At the r2SCAN level, MnNiZn6 [P4/mmm] shows a d(log moment)/d(log volume) of 0.74 and a bulk modulus B of 112 GPa.

According to r2SCAN, Y3Co3Al [Cmcm] has a d(log moment)/d(log volume) of 1.82 and a bulk modulus B of 80.1 GPa.

At the r2SCAN level, V2MoAu [P4/mmm] shows a d(log moment)/d(log volume) of 2.76 and a bulk modulus B of 186 GPa.

According to r2SCAN, Mn2Ni4Zn2C [I4/mmm] has a d(log moment)/d(log volume) of 0.81 and a bulk modulus B of 164 GPa.

At the r2SCAN level, Ti6FeTe2 [P-62m] shows a d(log moment)/d(log volume) of 4.70 and a bulk modulus B of 118 GPa.

According to r²SCAN+rVV10, NiCoMnSe3 [P2_1/m] has a d(log moment)/d(log volume) of 0.60 and a bulk modulus B of 28.6 GPa.

At the r2SCAN level, YbRu3B2 [P6/mmm] shows a d(log moment)/d(log volume) of 5.43 and a bulk modulus B of 226 GPa.

At the r2SCAN level, Ti5MnIr6 [P2/m] shows a d(log moment)/d(log volume) of 0.57 and a bulk modulus B of 234 GPa.